First-principles data

- C12H16N2O5S (P-1): r²SCAN+rVV10 number of electrons in occupied 2p states per C atom 2.8, mean energy of the filled carbon 2p states measured from the valence band edge -4.38 eV, number of electrons in occupied 1s states per H atom 0.6, mean energy of the filled hydrogen 1s states measured from the valence band edge -5.15 eV, number of electrons in occupied 2p states per O atom 4.8, mean energy of the filled oxygen 2p states measured from the valence band edge -3.05 eV
- LaSc2Pt4Al (R-3m): r2SCAN number of electrons in occupied 5d states per La atom 2.1, mean energy of the filled lanthanum 5d states measured from the Fermi level -2.28 eV, number of electrons in occupied 4f states per La atom 0.2, mean energy of the filled lanthanum 4f states measured from the Fermi level -1.92 eV, number of electrons in occupied 3d states per Sc atom 1.8, mean energy of the filled scandium 3d states measured from the Fermi level -2.93 eV
- Sc2MgIr4Ga (P4/mmm): r2SCAN number of electrons in occupied 4p states per Ga atom 2.4, mean energy of the filled gallium 4p states measured from the Fermi level -3.88 eV
- Y3SiTe2 (C2/c): r²SCAN+rVV10 number of electrons in occupied 5p states per Te atom 4.5, mean energy of the filled tellurium 5p states measured from the Fermi level -4.18 eV
- ordered BaCuAs0.5P0.5 (P-6m2): r2SCAN number of electrons in occupied 5p states per Ba atom 6.0, mean energy of the filled barium 5p states measured from the Fermi level -13.81 eV, number of electrons in occupied 3d states per Cu atom 9.8, mean energy of the filled copper 3d states measured from the Fermi level -3.06 eV, number of electrons in occupied 4s states per As atom 1.7, mean energy of the filled arsenic 4s states measured from the Fermi level -10.71 eV
- LaRu4P3 (P4/mmm): r2SCAN number of electrons in occupied 3p states per P atom 3.3, mean energy of the filled phosphorus 3p states measured from the Fermi level -4.94 eV
- AuInSn (Pnma): r2SCAN number of electrons in occupied 5d states per Au atom 9.6, mean energy of the filled gold 5d states measured from the Fermi level -5.46 eV, number of electrons in occupied 5s states per In atom 1.3, mean energy of the filled indium 5s states measured from the Fermi level -5.54 eV, number of electrons in occupied 5p states per In atom 2.0, mean energy of the filled indium 5p states measured from the Fermi level -3.95 eV
- La3In4 (Cmcm): r2SCAN number of electrons in occupied 5p states per In atom 2.2, mean energy of the filled indium 5p states measured from the Fermi level -1.85 eV
- ScNbMn4 (R3m): r2SCAN number of electrons in occupied 3d states per Sc atom 1.9, mean energy of the filled scandium 3d states measured from the Fermi level -1.70 eV, number of electrons in occupied 4d states per Nb atom 4.4, mean energy of the filled niobium 4d states measured from the Fermi level -1.89 eV, number of electrons in occupied 3d states per Mn atom 5.7, mean energy of the filled manganese 3d states measured from the Fermi level -2.76 eV
- Tl5PS4Cl2 (Amm2): r²SCAN+rVV10 number of electrons in occupied 3p states per Cl atom 5.4, mean energy of the filled chlorine 3p states measured from the valence band edge -2.54 eV
- Ba6IrPt (R-3): r2SCAN number of electrons in occupied 5p states per Ba atom 6.0, mean energy of the filled barium 5p states measured from the Fermi level -14.21 eV, number of electrons in occupied 5d states per Ir atom 8.9, mean energy of the filled iridium 5d states measured from the Fermi level -1.85 eV, number of electrons in occupied 5d states per Pt atom 9.5, mean energy of the filled platinum 5d states measured from the Fermi level -2.86 eV
- Rb3PbPu3S8 (R-3m): r²SCAN+rVV10 number of electrons in occupied 5f states per Pu atom 5.1, mean energy of the filled plutonium 5f states measured from the Fermi level -1.59 eV, number of electrons in occupied 3p states per S atom 4.6, mean energy of the filled sulfur 3p states measured from the Fermi level -2.54 eV
- Ag5Sn2Te7 (C2): r²SCAN+rVV10 number of electrons in occupied 4d states per Ag atom 9.9, mean energy of the filled silver 4d states measured from the Fermi level -4.01 eV, number of electrons in occupied 5s states per Sn atom 1.4, mean energy of the filled tin 5s states measured from the Fermi level -8.05 eV, number of electrons in occupied 5p states per Sn atom 2.2, number of electrons in occupied 5s states per Te atom 1.8
- ZrNbGe (P4/nmm): r2SCAN number of electrons in occupied 4p states per Ge atom 3.0, mean energy of the filled germanium 4p states measured from the Fermi level -3.00 eV
- NpCu5Al7 (Imm2): r2SCAN number of electrons in occupied 6d states per Np atom 3.2, mean energy of the filled neptunium 6d states measured from the Fermi level -2.91 eV, number of electrons in occupied 5f states per Np atom 4.1, mean energy of the filled neptunium 5f states measured from the Fermi level -0.98 eV, number of electrons in occupied 3d states per Cu atom 9.7, mean energy of the filled copper 3d states measured from the Fermi level -3.87 eV
- Sc2ZrRh3 (Cmmm): r2SCAN number of electrons in occupied 3d states per Sc atom 1.7, mean energy of the filled scandium 3d states measured from the Fermi level -2.84 eV, number of electrons in occupied 4d states per Zr atom 2.9, mean energy of the filled zirconium 4d states measured from the Fermi level -3.25 eV, number of electrons in occupied 4d states per Rh atom 8.4, mean energy of the filled rhodium 4d states measured from the Fermi level -3.17 eV
- KUSi2O7 (P4/mbm): r²SCAN+U number of electrons in occupied 3p states per K atom 6.0, mean energy of the filled potassium 3p states measured from the valence band edge -12.45 eV, number of electrons in occupied 6d states per U atom 1.6, mean energy of the filled uranium 6d states measured from the valence band edge -4.07 eV, number of electrons in occupied 5f states per U atom 2.5, mean energy of the filled uranium 5f states measured from the valence band edge -1.60 eV
- Th2PuP3 (Immm): r2SCAN number of electrons in occupied 6d states per Th atom 2.6, number of electrons in occupied 5f states per Th atom 0.5, mean energy of the filled thorium 5f states measured from the Fermi level -2.16 eV, number of electrons in occupied 6d states per Pu atom 2.3, number of electrons in occupied 5f states per Pu atom 5.4, mean energy of the filled plutonium 5f states measured from the Fermi level -1.03 eV
- La6TiGe2S14 (P3): r2SCAN number of electrons in occupied 5d states per La atom 1.7, number of electrons in occupied 4f states per La atom 0.2, mean energy of the filled lanthanum 4f states measured from the valence band edge -2.85 eV, number of electrons in occupied 3d states per Ti atom 2.7, mean energy of the filled titanium 3d states measured from the valence band edge -1.70 eV, number of electrons in occupied 4s states per Ge atom 1.1
- BeCoSi2O6 (Ibam): r²SCAN+U number of electrons in occupied 3d states per Co atom 7.2, mean energy of the filled cobalt 3d states measured from the valence band edge -2.39 eV, number of electrons in occupied 3p states per Si atom 0.9, mean energy of the filled silicon 3p states measured from the valence band edge -5.29 eV, number of electrons in occupied 2p states per O atom 5.2, mean energy of the filled oxygen 2p states measured from the valence band edge -3.56 eV
- BiSb5 (Cc): r²SCAN+rVV10 number of electrons in occupied 6s states per Bi atom 1.9, mean energy of the filled bismuth 6s states measured from the Fermi level -11.31 eV, number of electrons in occupied 6p states per Bi atom 3.0, mean energy of the filled bismuth 6p states measured from the Fermi level -3.37 eV, number of electrons in occupied 5s states per Sb atom 1.8, mean energy of the filled antimony 5s states measured from the Fermi level -9.47 eV
- KBaInAs2 (C2/m): r²SCAN+rVV10 number of electrons in occupied 5p states per In atom 1.8, number of electrons in occupied 4s states per As atom 1.7, mean energy of the filled arsenic 4s states measured from the valence band edge -9.81 eV, number of electrons in occupied 4p states per As atom 4.3, mean energy of the filled arsenic 4p states measured from the valence band edge -1.58 eV
- Ca2Fe12As7 (Pm): r2SCAN number of electrons in occupied 3d states per Fe atom 6.7, mean energy of the filled iron 3d states measured from the Fermi level -2.97 eV, number of electrons in occupied 4s states per As atom 1.7, mean energy of the filled arsenic 4s states measured from the Fermi level -12.40 eV, number of electrons in occupied 4p states per As atom 4.2, mean energy of the filled arsenic 4p states measured from the Fermi level -4.53 eV
- Li10N3I (P-6m2): r2SCAN number of electrons in occupied 2p states per N atom 4.9, mean energy of the filled nitrogen 2p states measured from the valence band edge -0.72 eV, number of electrons in occupied 5p states per I atom 5.6, mean energy of the filled iodine 5p states measured from the valence band edge -3.78 eV
- orthorhombic OsF6: r²SCAN+rVV10 number of electrons in occupied 5d states per Os atom 4.7, mean energy of the filled osmium 5d states measured from the valence band edge -5.70 eV, number of electrons in occupied 2p states per F atom 5.4, mean energy of the filled fluorine 2p states measured from the valence band edge -4.18 eV
- K3InNp2S6 (C2/m): r²SCAN+rVV10 number of electrons in occupied 5f states per Np atom 4.2, mean energy of the filled neptunium 5f states measured from the valence band edge -0.68 eV, number of electrons in occupied 3p states per S atom 4.8, mean energy of the filled sulfur 3p states measured from the valence band edge -3.21 eV
- Pd12Cu6Ge (R-3): r2SCAN number of electrons in occupied 4d states per Pd atom 9.4, mean energy of the filled palladium 4d states measured from the Fermi level -2.70 eV, number of electrons in occupied 3d states per Cu atom 9.8, mean energy of the filled copper 3d states measured from the Fermi level -2.16 eV, number of electrons in occupied 4s states per Ge atom 1.4, mean energy of the filled germanium 4s states measured from the Fermi level -9.28 eV
- Zr(PO4)F (C2/c): r2SCAN number of electrons in occupied 2p states per F atom 5.5, mean energy of the filled fluorine 2p states measured from the valence band edge -4.19 eV
- LaAl3 (Cmcm): r2SCAN number of electrons in occupied 5d states per La atom 2.3, mean energy of the filled lanthanum 5d states measured from the Fermi level -2.12 eV, number of electrons in occupied 4f states per La atom 0.1, mean energy of the filled lanthanum 4f states measured from the Fermi level -1.70 eV, number of electrons in occupied 3p states per Al atom 2.1, mean energy of the filled aluminum 3p states measured from the Fermi level -3.01 eV
- ordered LiHf0.5Zr0.5ON (P4/mmm): r2SCAN number of electrons in occupied 2p states per N atom 4.3, mean energy of the filled nitrogen 2p states measured from the valence band edge -2.21 eV
- Zr5SnP2 (I4/mcm): r2SCAN number of electrons in occupied 3p states per P atom 3.6, mean energy of the filled phosphorus 3p states measured from the Fermi level -4.04 eV
- KAg2PSe3S (Cm): r²SCAN+rVV10 number of electrons in occupied 3p states per K atom 6.0, mean energy of the filled potassium 3p states measured from the valence band edge -14.02 eV, number of electrons in occupied 4d states per Ag atom 9.9, mean energy of the filled silver 4d states measured from the valence band edge -3.95 eV, number of electrons in occupied 3p states per P atom 2.9, number of electrons in occupied 4p states per Se atom 4.7